## trigonal Ge2 O6 Zr1 in P-31m
mTASK results
calculated energy band gap: 5.2 eV

## Ba2Cu2Si in R-3m
r²SCAN+rVV10 results
number of electrons per f.u. not assigned to any atom: 0.19

## tetragonal Ca2 Cs1 K1 Sb2 in P4mm, at T = 300 K
r²SCAN+rVV10 results
lattice thermal conductivity (k_L): 1.0 W m-1 K-1
κ_lat without phonon-isotope scattering: 1.0 W m-1 K-1
lattice thermal conductivity at a grain size of 100 nm: 0.81 W m-1 K-1
phonon thermal diffusivity: 1.0 mm²/s
volumetric heat capacity at constant volume: 0.99 MJ/(m³ K)
mode-heat-capacity-weighted average anharmonic linewidth as a percentage of frequency: 3.6

## monoclinic Ca4 N1 Pt1 in C2/c
r2SCAN results
elastic constant C44: 21.4 GPa
elastic constant C55: 35.1 GPa
elastic constant C66: 19.2 GPa
elastic constant C15: 3.1 GPa
elastic constant C25: 5.1 GPa
elastic constant C35: -5.4 GPa